First-principles data

r2SCAN+rVV10 gives Y2O3–ZrO2–Lu2O3–TiO2 glass (37.2 mol% Y2O3, 42.3 mol% ZrO2, 8.8 mol% Lu2O3, 11.7 mol% TiO2) (remark: a learned potential made the glass) an average Born effective charge of Lu of 3.67 e, an average Born effective charge of O of -2.47 e, an average Born effective charge of Ti of 4.47 e, an average Born effective charge of Y of 3.83 e and an average Born effective charge of Zr of 4.91 e.
r2SCAN+rVV10 predicts that Hf0.72Sr0.28O1.07N0.44 glass (remark: a learned potential made the glass) has an average Born effective charge of Hf of 4.48 e, an average Born effective charge of N of -3.02 e, an average Born effective charge of O of -2.49 e and an average Born effective charge of Sr of 2.62 e.
r2SCAN+rVV10 predicts that Si0.84Ba0.06B0.05Y0.05O1.33N0.37 glass (remark: a learned potential made the glass) has an average Born effective charge of B of 2.16 e, an average Born effective charge of Ba of 2.60 e, an average Born effective charge of N of -2.03 e, an average Born effective charge of O of -1.75 e, an average Born effective charge of Si of 3.13 e and an average Born effective charge of Y of 3.49 e.
r2SCAN+rVV10 predicts that amorphous Si54La40Ti6 oxide (remark: a learned potential made the glass) has an average Born effective charge of La of 4.06 e, an average Born effective charge of O of -2.01 e, an average Born effective charge of Si of 3.26 e and an average Born effective charge of Ti of 3.98 e.
r2SCAN+rVV10 gives amorphous Ba45Zn32Si23 oxide (remark: a learned potential made the glass) an average Born effective charge of Ba of 2.66 e, an average Born effective charge of O of -2.02 e, an average Born effective charge of Si of 2.99 e and an average Born effective charge of Zn of 1.87 e.
r2SCAN+rVV10 gives Se33Te27As20Ge20 glass (remark: a learned potential made the glass) an average Born effective charge of As of 1.01 e, an average Born effective charge of Ge of 2.31 e, an average Born effective charge of Se of -1.44 e and an average Born effective charge of Te of -0.70 e.
r2SCAN+rVV10 gives amorphous Ge30S49Te21 (remark: a learned potential made the glass) an average Born effective charge of Ge of 2.48 e, an average Born effective charge of S of -1.49 e and an average Born effective charge of Te of -0.12 e.
r2SCAN+rVV10 predicts that amorphous Si68Mg32 oxynitride with 48% N (remark: a learned potential made the glass) has an average Born effective charge of Mg of 2.07 e, an average Born effective charge of N of -2.24 e, an average Born effective charge of O of -1.93 e and an average Born effective charge of Si of 3.16 e.